Simulation summary

1. VPt2Ni2 [C2/m]: PET-OMat-S (machine-learned potential) unit cell volume (Z = 2) 131.7 Å³
2. tetragonal strontium tungstate: PET-OMat-S (machine-learned potential) conventional cell volume 368.0 Å³, number of formula units Z 4, volume per atom 15.33 Å³
3. SSe3Sn3Te2 [P3m1, trigonal]: rev-vdW-DF2 unit cell volume 253.4 Å³, number of formula units Z 1, volume per atom 28.16 Å³
4. Se4SrY2 [Pnma, orthorhombic]: r2SCAN+rVV10 conventional cell volume (28 atoms) 770.3 Å³, volume per atom 27.51 Å³
5. BaO5PtSm2 [P4/mbm, tetragonal]: DFT-PBE volume of the unit cell (Z = 2) 270.0 Å³
6. MoRh6Ti [P4/mmm, tetragonal]: DFT-r2SCAN volume of the conventional unit cell 111.8 Å³, number of atoms in the cell 8
7. CGe3Pb3Sn [P3m1, trigonal]: DFT-PBEsol conventional cell volume 217.4 Å³, number of formula units Z 1, volume per atom 27.17 Å³
8. CrGeO5Y [C2/c, monoclinic]: r2SCAN+U volume of the conventional unit cell 375.0 Å³, number of atoms in the cell 32
9. Co2Li6O7 [P-1, triclinic]: r2SCAN+U unit cell volume (15 atoms) 126.4 Å³
10. AgCdInSe3 [Cm]: DFT-PBEsol unit cell volume 331.4 Å³, number of formula units Z 2
11. Sr3RuFe2Se9 [P-3m1]: DFT-r2SCAN (remark: doubtful) unit cell volume 365.5 Å³, number of atoms in the cell 15
12. AtCu [F-43m, cubic]: HISS unit-cell volume 248.9 Å³, number of atoms in the cell 8
13. Hg2NiRuY2Zn6 [R3m, rhombohedral]: DFT-r2SCAN volume of the unit cell (hexagonal axes) 598.0 Å³, number of formula units Z 3
14. GaN2Sb [R3m, rhombohedral]: DFT-PBEsol cell volume V (hexagonal axes) 340.2 Å³, number of formula units Z 6, volume per atom 14.17 Å³
15. O12Pu7 [R-3, rhombohedral]: r2SCAN+U conventional cell volume (hexagonal axes, Z = 3) 867.0 Å³
16. AsScSnTa [Pmmn, orthorhombic]: PET-OMAD-S (machine-learned potential) (remark: doubtful: it relaxed to a cell whose proportions differ from the given one's by over 8%) cell volume V 163.9 Å³, number of formula units Z 2
17. Ag2Li2S4Ti [Aem2, orthorhombic]: DFT-PBEsol unit cell volume 737.6 Å³, number of formula units Z 4
18. AlSi6 [I41/amd, tetragonal]: DFT-r2SCAN volume of the conventional unit cell (Z = 4) 586.3 Å³, volume per atom 20.94 Å³
19. AgCu6Si [P-6m2, hexagonal]: DFT-r2SCAN unit cell volume (Z = 1) 98.24 Å³
20. CaNb2O6Sr [P4/mmm, tetragonal]: DFT-PBEsol conventional cell volume 127.9 Å³, number of formula units Z 1
21. CaMgTe2 [P3m1, trigonal]: r2SCAN+rVV10 unit cell volume (4 atoms) 133.4 Å³
22. Sc3NbN4 [P-3m1]: DFT-r2SCAN unit cell volume 89.28 Å³, number of formula units Z 1, volume per atom 11.16 Å³
23. CuMnO2 [C2/m]: DFT-r2SCAN unit cell volume (8 atoms) 91.60 Å³
24. SrMg23O24 [Cmmm]: DFT-HSE06 conventional cell volume 925.4 Å³, number of atoms in the cell 96
25. BCSc [P63/mmc, hexagonal]: DFT-r2SCAN cell volume V 53.58 Å³, number of formula units Z 2
26. YSF (yttrium fluorosulfide) [P63mc, hexagonal]: PBEsol+D3(BJ) conventional cell volume 110.1 Å³, number of atoms in the cell 6, volume per atom 18.35 Å³
27. Ba2Sr2Cu [P4/mmm]: DFT-r2SCAN cell volume 252.0 Å³, number of formula units Z 1
28. B3C5Sc2 [Pmc21, orthorhombic]: DFT-PBE cell volume 181.4 Å³, number of atoms in the cell 20, volume per atom 9.070 Å³
29. Nb3B4 [Immm]: PET-OMAD-S (machine-learned potential) unit cell volume (Z = 2) 144.2 Å³
30. Hf3O8Sn [P-43m, cubic]: DFT-PBEsol volume of the unit cell 131.8 Å³, number of atoms in the cell 12, volume per atom 10.98 Å³
31. IrNiSi2 [Pmc21]: DFT-r2SCAN unit cell volume (8 atoms) 105.0 Å³
32. Cd8Cu15S16Sn8Te16Ti [P1, triclinic]: r2SCAN+rVV10 unit-cell volume (Z = 1) 1612 Å³